{"compound": "Ti32C16PN16", "space_group": "Cm", "system": "no spin", "method": "DFT-r2SCAN", "crystallographic density D_x [g/cm³]": 5.08, "cohesive energy E_c [eV/atom]": 6.80, "DOS at the Fermi level [per eV per atom]": 0.319}
{"compound": "Sr2AuCd3", "space_group": "Imm2", "method": "DFT-r2SCAN", "crystallographic density D_x [g/cm³]": 6.883, "mean NN distance [Å]": 3.038, "unit cell dimension a [Å]": 4.929, "lattice constant b [Å]": 8.156, "lattice parameter c [Å]": 8.514, "average nearest-neighbor distance at the 3-coordinate Cd site [Å]": 2.849}
{"compound": "Cs2BaP2O6", "space_group": "R-3m", "method": "DFT-r2SCAN", "crystallographic density D_x [g/cm³]": 4.41, "E_compound − E_competing phases [meV/atom]": 10, "cohesive energy E_c [eV/atom]": 5.07}
{"compound": "Zn0.79Si0.21O1.21 glass", "method": "r2SCAN+rVV10", "remark": "a learned potential made the glass", "mass density ρ_m [g/cm³]": 4.71}
{"compound": "cubic Ca5B3N6", "space_group": "Im-3m", "method": "r2SCAN+rVV10", "crystallographic density D_x [g/cm³]": 2.68, "E_compound − E_competing phases [meV/atom]": 36, "cohesive energy E_c [eV/atom]": 5.51, "DOS at the Fermi level [per eV per atom]": 0.37}
{"compound": "rhombohedral InGeSe", "space_group": "R-3m", "method": "DFT-r2SCAN", "crystallographic density D_x [g/cm³]": 5.23, "E_compound − E_competing phases [meV/atom]": 4, "cohesive energy E_c [eV/atom]": 3.38}
{"compound": "Ta0.8Ge0.2O2.4 glass", "method": "r2SCAN+rVV10", "remark": "a learned potential made the glass", "mass density ρ_m [g/cm³]": 6.90}
{"compound": "černýite (copper cadmium tin sulfide)", "experimental value": "density 4.778 g/cm³ (stannite, 300 K, X-ray)", "method": "DFT-r2SCAN", "crystallographic density D_x [g/cm³]": 4.78, "E_compound − E_competing phases [meV/atom]": 6, "cohesive energy E_c [eV/atom]": 3.51}
{"compound": "Sn0.07Se0.93 glass", "method": "r2SCAN+rVV10", "remark": "a learned potential made the glass", "mass density ρ_m [g/cm³]": 4.36}
{"compound": "tetragonal LaIr2Zn2", "space_group": "I4/mmm", "method": "DFT-r2SCAN", "crystallographic density D_x [g/cm³]": 11.73, "mean NN distance [Å]": 2.619, "unit cell dimension a [Å]": 4.451, "lattice parameter c [Å]": 9.346, "average nearest-neighbor distance at the 5-coordinate Zn site [Å]": 2.480}
{"compound": "Sr3MgSe4", "space_group": "P4/mmm", "method": "DFT-r2SCAN", "crystallographic density D_x [g/cm³]": 4.365, "mean NN distance [Å]": 2.926, "unit cell dimension a [Å]": 4.352, "lattice parameter c [Å]": 12.11, "average nearest-neighbor distance around Se (CN = 6) [Å]": 3.062}
{"compound": "melt-quenched amorphous zinc germanium indium oxide (Ge/(Zn+Ge+In) = 0.25, In/(Zn+Ge+In) = 0.08)", "method": "r2SCAN+rVV10", "remark": "a learned potential made the glass", "mass density ρ_m [g/cm³]": 5.25}